Computed values

Q: What does PET-OMat-S (machine-learned potential) give for tetragonal AlSc<sub>4</sub>N<sub>5</sub>(100) surface [I4/m, no. 87] (13.9 Å slab)?
A: The surface energy σ is 1.58 J/m2.